Calculated properties

At the r2SCAN level, SnIrTe (P2_1) shows a calculated min. direct gap of 0.82 eV and a calculated band-gap energy (incl. SOC) of 0.48 eV.
At the HSE06 level, GaAs3O9 (Cc) shows a calculated min. direct gap of 4.62 eV and a calculated band-gap energy (incl. SOC) of 4.62 eV.
According to HSE06, AuSbS2 (C2/c) has a calculated min. direct gap of 1.72 eV, a calculated band-gap energy (incl. SOC) of 1.65 eV and a calculated lowest direct energy gap with spin–orbit effects of 1.65 eV.
According to HSE06, NaAs (P2_1/c) has a calculated min. direct gap of 1.23 eV and a calculated band-gap energy (incl. SOC) of 1.19 eV.